Calculated properties

Q: What does a fit to the RPA's screening (on r2SCAN's bands) give for monoclinic C₆H₅O₄N₃ (P2₁/c, No. 14)?
A: The inverse range of the screening is 1.29 Å⁻¹.

Q: What does a fit to the RPA's screening (on r2SCAN's bands) give for tetragonal ScGaO₃ (I4̄m2, No. 119)?
A: The inverse range of the screening is 1.43 Å⁻¹.

Task: estimate the a fit to the RPA's screening (on r2SCAN's bands) result for orthorhombic TlNbO₂Cl₂ (Amm2, No. 38).
Answer: inverse range of the screening 1.25 Å⁻¹

Task: estimate the a fit to the RPA's screening (on r2SCAN's bands) result for monoclinic Sc₂O₃.
Answer: inverse range of the screening 1.47 Å⁻¹